formula, symmetry, case, functional, remark, Seebeck coefficient at 600 K (doping 1e+18 per cm³) [μV/K], Seebeck coefficient at 600 K (doping 1e+19 per cm³) [μV/K], Seebeck coefficient at 600 K (doping 1e+20 per cm³) [μV/K], Seebeck coefficient at 600 K (doping 1e+21 per cm³) [μV/K]
BaAgAlF6, P312, free holes, HSE06+SOC, "The holes are so heavy that they may hop rather than move in bands, which the calculation assumes", 856, 657, 458, 259